Q: What does r²SCAN+rVV10 give for CuNi2Te3 (P21/m, #11)?
A: The field gradient Vzz (Cu) is 1.44 ×10²¹ V/m², the field gradient's asymmetry (Cu) is 0.01, the quadrupole coupling size (Cu) is 7.66 MHz and the highest NQR line (Cu) is 3.83 MHz.

Q: What does r2SCAN give for Pt6Cu5Ga (Immm, #71)?
A: The field gradient Vzz (Ga) is -2.91 ×10²¹ V/m², the field gradient's asymmetry (Ga) is 0.06, the quadrupole coupling size (Ga) is 12.0 MHz and the highest NQR line (Ga) is 6.03 MHz.